Calculated properties

Compound	Space group	Theory	Result
ZrHfS3Se	Pm, #6	optPBE-vdW	conventional cell volume 145.3 Å³; number of formula units Z 1; volume per atom 24.22 Å³
C4H11NO2	P21/c, #14	r²SCAN+rVV10	conventional cell volume (72 atoms) 532.8 Å³
SnAu2SrS4	C2221, #20	r2SCAN meta-GGA	conventional cell volume 789.4 Å³; number of atoms in the cell 32
Hg2Zn3Se5	Imm2	HSE06 hybrid DFT	conventional cell volume 509.4 Å³; number of atoms in the cell 20
bunsenite (nickel(II) oxide)	-	r²SCAN+U+rVV10	conventional cell volume 72.48 Å³; number of atoms in the cell 8
V4Hf2Ge3C3	C2/c, #15	r2SCAN meta-GGA	conventional cell volume 622.6 Å³; number of atoms in the cell 48
AlIn4CuTe8	P-42m, #111	DFT (PBEsol)	conventional cell volume 460.9 Å³; number of formula units Z 1; volume per atom 32.92 Å³
BeCd3S4	I-42m, #121	r2SCAN meta-GGA	conventional cell volume (16 atoms) 353.0 Å³
W3MoO12	I4mm	r2SCAN meta-GGA	conventional cell volume 449.2 Å³; number of atoms in the cell 32
TiAg3LiS4	P-43m, #215	PBEsol+U	conventional cell volume 201.5 Å³; number of formula units Z 1
YSb3Te6	P21/m, #11	r2SCAN meta-GGA	conventional cell volume 692.2 Å³; number of formula units Z 2; volume per atom 34.61 Å³
Pr2La2O4Se3	Amm2, #38	HSE06 hybrid DFT	conventional cell volume 457.2 Å³; number of formula units Z 2
Co2Si2Ge	P-3m1	HSE06 hybrid DFT	conventional cell volume (5 atoms) 60.32 Å³
Al7CuZr4	P-3m1, #164	r2SCAN meta-GGA	conventional cell volume (Z = 1) 207.1 Å³
Ir4Nb	I4/m, #87	HSE06 hybrid DFT	conventional cell volume 146.0 Å³; number of atoms in the cell 10
BeGeO3	P63cm, #185	r2SCAN meta-GGA	conventional cell volume (Z = 6) 259.8 Å³